Computed values

Crystal  Symmetry  Theory  States at the Fermi level [per eV per atom]
Am1 Eu1 O6 Ti1 Zr1  F4̄3m, cubic  r²SCAN+U  0.12
Ti4MoGa3  I4/mmm  r²SCAN  0.58
As1 Cr1 Ru1  Pnma, orthorhombic  r²SCAN  0.033
Ca2 O6 Ru1 Zn1  C2/m, monoclinic  r²SCAN  0.44
S2 Sc6 Si1 Te3  C2/m, monoclinic  r²SCAN  0.47
As3 Hf1 Sc2  I4/mmm, tetragonal  r²SCAN  0.25
Ag1 In2 Y1  I4/mmm, tetragonal  r²SCAN  0.31
Sr2BiS4  Pbam  r²SCAN+rVV10  0.53
Cu1 Mg14 O16 V1  Pmmm, orthorhombic  r²SCAN+U  0.051
CaCu7O12  Im-3  r²SCAN  0.41
Ga1 Ni4 Sb1 Zr2  P3̄m1, trigonal  r²SCAN  0.55
pentlandite-type Co₈PdS₈  -  r²SCAN  0.41
Cr1 V3 W2  Cmmm, orthorhombic  r²SCAN  0.78
Rh6 Ti1 V1  P4/mmm, tetragonal  r²SCAN  0.58
Al3 Hf1 Mn8  P3m1, trigonal  r²SCAN  0.69
Al1 Pd2 Y5  I4/mcm, tetragonal  r²SCAN  0.94
Ga1 Mg5 Pd4  P4/mmm, tetragonal  r²SCAN  0.31
Pd2 S6 Te1 V3  P6̄2m, hexagonal  r²SCAN  0.50
Ag1 Ca1 In1 Sc1  F4̄3m, cubic  r²SCAN  0.58
Ag8 Ga6 Zn1  R3̄, rhombohedral  r²SCAN  0.26
Ca2Pd2ZnGa  Ibam  r²SCAN  0.49
Cu2InSeS2  Cc  r²SCAN  0.48
Ba3Nb2O7  I4/mmm  r²SCAN  0.23
Co2 Ge1 La2  C2/c, monoclinic  r²SCAN  0.64